r2SCAN+U gives Sr₆Ni₅O₁₅ [R32] a percentage lattice strain Δa/a at 1% volume dilatation of 0.39 and a % change in c per 1% change in cell volume of 0.22.

r²SCAN predicts that Zr₂Fe₃Ge [P6₃/mmc] has a percentage lattice strain Δa/a at 1% volume dilatation of 0.31 and a % change in c per 1% change in cell volume of 0.38.

r2SCAN+U gives FeAlF₅ [Immm] a percentage lattice strain Δa/a at 1% volume dilatation of 0.25, a percent change in lattice parameter b per 1% change in volume of 0.52 and a % change in c per 1% change in cell volume of 0.23.

r2SCAN+U predicts that nickel metavanadate (NiV₂O₆) [C2/c] has a percentage lattice strain Δa/a at 1% volume dilatation of 0.26, a percent change in lattice parameter b per 1% change in volume of 0.44 and a % change in c per 1% change in cell volume of 0.27.